First-principles data

| Compound | Space group | Functional | Result |
|---|---|---|---|
| AlCoBi2O6 | R3 | r2SCAN+rVV10 | volume of the conventional unit cell (hexagonal axes) 327.0 Å³; number of atoms in the cell 30 |
| Cs3Au2Cl2Br3 | I4/mmm | r2SCAN+D4 | volume of the conventional unit cell (20 atoms) 732.7 Å³; volume per atom 36.63 Å³ |
| Pt4Zr3Sb2As2 | I-42m | DFT (PBEsol) | volume of the conventional unit cell 475.6 Å³; number of formula units Z 2 |
| TlTa2S4 | P21/m | r2SCAN meta-GGA | volume of the conventional unit cell 321.9 Å³; number of formula units Z 2; volume per atom 22.99 Å³ |